compound	space group	method	cell volume per atom [Å³/atom]
Ca4HoO(BO3)3	Cm	r2SCAN	12.3
VNi4Al	C2/m	r2SCAN+rVV10	11.1